Computed values

KAgPtF6 (P312, trigonal) (biaxial ε∥ = +2%, (0001) plane) was studied in DFT (r2SCAN), where its out-of-plane strain ε⊥ for the (0001) orientation equals -4.021 %.
hcp Ru (P63/mmc, hexagonal) (biaxial ε∥ = -1.6%, (0001) plane) was studied in DFT (r2SCAN), where its out-of-plane strain ε⊥ for the (0001) orientation equals 0.928 %.
Within DFT (r2SCAN), La3IrNi2Pb3 (P-62m, hexagonal) (biaxial ε∥ = -1.5%, (0001) plane) is found to have an out-of-plane strain ε⊥ for the (0001) orientation of 1.478 %.
Ta4Nb3 (P6/mmm) (-3.6% biaxial strain in the (0001) plane) was studied in DFT (r2SCAN), where its out-of-plane strain ε⊥ for the (0001) orientation equals 2.766 %.
In5AlP4As2 (P3m1, trigonal) (biaxial ε∥ = +0.8%, (0001) plane) was studied in hybrid DFT (HSE06), where its out-of-plane strain ε⊥ for the (0001) orientation equals -0.406 %.
SrNiSO6 (P312, trigonal) (biaxial ε∥ = +1%, (0001) plane) was studied in hybrid DFT (HSE06), where its out-of-plane strain ε⊥ for the (0001) orientation equals -0.722 %.
TiPt2S2Se4 (P-3m1, trigonal) (biaxial ε∥ = -2%, (0001) plane) was studied in r²SCAN+D3(BJ), where its out-of-plane strain ε⊥ for the (0001) orientation equals 3.437 %.
HfMoSi2C4 (P3m1) (+2% biaxial strain in the (0001) plane) was studied in DFT (r2SCAN), where its out-of-plane strain ε⊥ for the (0001) orientation equals -1.094 %.
RbCrVCl6 (P-31c, trigonal) (biaxial ε∥ = +0.5%, (0001) plane) was studied in hybrid DFT (HSE06), where its out-of-plane strain ε⊥ for the (0001) orientation equals -0.485 %.